{"formula": "AgCuSe3", "sg": "No. 15", "xc": "r²SCAN", "net magnetic moment [μB per formula unit]": 0.00}
{"formula": "Cu3Ga", "sg": "P63/mmc", "xc": "r²SCAN", "net magnetic moment [μB/formula unit]": 0.00}
{"formula": "Na2BaSb4O8", "sg": "No. 81", "xc": "r²SCAN", "magnetic moment [μB per formula unit]": 0.00}
{"formula": "LiCrTcO4", "sg": "No. 4", "xc": "r²SCAN+U", "magnetic moment per formula unit [μB]": 0.00}
{"formula": "Ge2N2S", "sg": "No. 36", "xc": "HSE06", "total magnetic moment [μB per formula unit]": 0.00}
{"formula": "Fe3Ni2", "sg": "No. 69", "xc": "LDA (VWN)", "remark": "another spin order may be lower", "total magnetization [μB per formula unit]": 7.83}
{"formula": "BaSrZrMnO6", "sg": "No. 216", "xc": "WC", "remark": "not the ground state", "total magnetic moment [μB/formula unit]": 3.0}
{"formula": "Fe4MnC2As", "sg": "No. 140", "xc": "PBE", "remark": "another spin order may be lower", "total magnetic moment [μB per formula unit]": 7.6}
{"formula": "V7Os6C8", "sg": "No. 175", "xc": "PBE", "magnetic moment [μB per formula unit]": 0.00}
{"formula": "Th8O", "sg": "No. 225", "xc": "r²SCAN", "magnetic moment [μB per formula unit]": 0.00}
{"formula": "AgS2", "sg": "No. 9", "xc": "r²SCAN", "total magnetic moment per formula unit [μB]": 0.00}
{"formula": "Ti6CoSi2", "sg": "No. 189", "xc": "r²SCAN+rVV10", "total spin moment per formula unit [μB]": 0.00}